First-principles data

AlAg2BSe4 [I-4] by DFT (r2SCAN) -> ρ(300 K) 5.36 g cm⁻³, B_static 68 GPa, inverse compressibility at 0 K 67 GPa, inverse compressibility at 300 K 65 GPa, constant-pressure heat capacity at 300 K 180.0 J/(mol K), mass-specific heat capacity at 300 K 0.317 J g⁻¹ K⁻¹
W2La2Si2C [C2/m] by DFT (r2SCAN) -> energy above the convex hull 12 meV atom⁻¹, cohesive energy E_c 6.32 eV per atom, density of states at the Fermi level 0.25 per eV per atom, unrenormalized Sommerfeld coefficient γ_0 4.06 mJ/(mol K²), theoretical density 8.69 g cm⁻³, formation enthalpy with spin-orbit coupling -0.496 eV per atom
CoNi2Si [P4/mmm] by DFT (r2SCAN) -> energy above the convex hull 69 meV atom⁻¹, cohesive energy E_c 5.00 eV per atom, density of states at the Fermi level 0.32 per eV per atom, unrenormalized Sommerfeld coefficient γ_0 3.00 mJ/(mol K²), theoretical density 8.13 g cm⁻³
YbAg2 [I4/mmm] by DFT (r2SCAN) -> energy above the convex hull 34 meV atom⁻¹, cohesive energy E_c 2.86 eV per atom, density of states at the Fermi level 1.09 per eV per atom, unrenormalized Sommerfeld coefficient γ_0 7.71 mJ/(mol K²), theoretical density 10.12 g cm⁻³, formation enthalpy with spin-orbit coupling -0.285 eV per atom
CuPtNb2 [P4/mmm] by DFT (r2SCAN) -> energy above the convex hull 77 meV atom⁻¹, cohesive energy E_c 5.94 eV per atom, density of states at the Fermi level 0.68 per eV per atom, unrenormalized Sommerfeld coefficient γ_0 6.40 mJ/(mol K²), theoretical density 11.87 g cm⁻³, formation enthalpy with spin-orbit coupling -0.332 eV per atom
amorphous Si60Ca40 oxide by r2SCAN+rVV10 (remark: a learned potential made the glass) -> S_vib(300 K) 2.00 k_B per atom, phonon zero-point energy 89.1 meV atom⁻¹
Sc2Mg2IrIn6 [P4/mmm] by DFT (r2SCAN) -> energy above the convex hull 18 meV atom⁻¹, cohesive energy E_c 3.41 eV per atom, density of states at the Fermi level 0.33 per eV per atom, unrenormalized Sommerfeld coefficient γ_0 8.6 mJ/(mol K²), theoretical density 7.08 g cm⁻³, formation enthalpy with spin-orbit coupling -0.409 eV per atom
(10-10)-oriented Co3Y2Ge surface [P63/mmc], 9.0 Å thick film by PBEsol+DMFT -> electronic specific heat coefficient 41.382 mJ/(mol K²)